Simulation summary

Task: estimate the DFT (r2SCAN) result for monoclinic MgV3O9 [C2/c].
Answer: bulk modulus B 28 GPa

Q: What does DFT (r2SCAN) give for tetragonal FePd9Au2 [P4/mmm]?
A: The density of states at the Fermi level with spin-orbit coupling is 0.91 per eV per atom.

Task: estimate the hybrid DFT (HSE06) result for orthorhombic Sr3Pu2O7 [Cmc21].
Answer: calculated bandgap 2.83 eV

Q: What does hybrid DFT (HSE06) give for a H_i center in trigonal Ba2(BO3)Br [P-3m1]?
A: The transition level (-/+) above E_v is 3.18 eV and the transition level (-/+) below E_c is 1.71 eV.